First-principles data

Task: estimate the GGA-PBE result for rhombohedral ordered Hg0.5Cd0.5 (R-3m, rhombohedral).
Answer: cell volume (hexagonal axes) 148.5 Å³ and number of atoms in the cell 6

Task: estimate the PET-OMat-S (machine-learned potential) result for orthorhombic RuCo5 (Cmmm, orthorhombic).
Answer: unit-cell volume (12 atoms) 136.7 Å³

Q: What does r²SCAN give for monoclinic ordered Sc0.375Ga0.25Al0.375N (Pm, monoclinic)?
A: The cell volume V (16 atoms) is 192.7 Å³ and the volume per atom is 12.04 Å³.

Q: What does HSE give for tetragonal VCuPd2 (P4/mmm, tetragonal)?
A: The volume of the conventional unit cell is 54.58 Å³, the number of atoms in the cell is 4 and the volume per atom is 13.64 Å³.

Q: What does r²SCAN+D4 give for rhombohedral Hg3N2 (R-3m, rhombohedral)?
A: The conventional cell volume (hexagonal axes, 15 atoms) is 330.6 Å³.

Task: estimate the r²SCAN result for rhombohedral CrSi15N32 (R-3, rhombohedral).
Answer: unit-cell volume (hexagonal axes) 1063 Å³ and number of formula units Z 3

Task: estimate the r²SCAN+rVV10 result for monoclinic KMgAlSb2 (C2/m, monoclinic).
Answer: volume of the conventional unit cell (Z = 4) 620.2 Å³

Task: estimate the r²SCAN result for cubic CoNiAs (F-43m, cubic).
Answer: cell volume (12 atoms) 154.6 Å³ and volume per atom 12.88 Å³

Q: What does GGA-PBE give for hexagonal WSn2 (P6222, hexagonal)?
A: The unit cell volume is 179.6 Å³, the number of formula units Z is 3 and the volume per atom is 19.95 Å³.

Task: estimate the HSE result for orthorhombic RbPO3 (Pnma, orthorhombic).
Answer: cell volume (Z = 4) 365.6 Å³

Q: What does PET-OMAD-S (machine-learned potential) give for trigonal Pd2In3 (P-3m1, trigonal)?
A: The conventional cell volume (5 atoms) is 98.14 Å³.

Task: estimate the PET-OMAD-S (machine-learned potential) result for NbVMoAl (Ama2).
Answer: volume of the conventional unit cell 242.5 Å³ and number of formula units Z 4

Task: estimate the GGA-PBEsol result for tetragonal Ag2CdGeTe4 (I-4, tetragonal).
Answer: unit cell volume 499.5 Å³ and number of atoms in the cell 16

Q: What does GGA-PBE give for monoclinic In2GeO2 (C2/c, monoclinic)?
A: The volume of the unit cell (20 atoms) is 413.5 Å³.

Q: What does r²SCAN+rVV10 give for orthorhombic BaGe (Cmcm, orthorhombic)?
A: The cell volume is 259.4 Å³ and the number of formula units Z is 4.

Task: estimate the GFN1-xTB (tight binding) result for In3P2As (C2221).
Answer: volume of the unit cell (Z = 4) 648.6 Å³ and volume per atom 27.03 Å³